First-principles data

* CoCrO4 (Cmcm): r2SCAN+U shear modulus 46.6 GPa, Young's modulus 117 GPa, Poisson ratio 0.25, density 4.07 g/cm³, hydrostatic bulk modulus 73.0 GPa, universal anisotropy index 0.39 [experiment: CoCrO4 (phase not stated): density 4 g/cm³ (298 K)]
* CaAg5Al2 (Immm): DFT-r2SCAN shear modulus 22.0 GPa, Young's modulus 60.0 GPa, Poisson ratio 0.36, density 6.70 g/cm³, hydrostatic bulk modulus 69.4 GPa, universal anisotropy index 1.0
* hexagonal GeSb2Te4: r2SCAN+D4 shear modulus 22.6 GPa, Young's modulus 54.4 GPa
* Sc4RhZn2In (R-3m): DFT-r2SCAN shear modulus 43.1 GPa, Young's modulus 112 GPa, Poisson ratio 0.30, density 5.79 g/cm³, hydrostatic bulk modulus 91.7 GPa, universal anisotropy index 0.94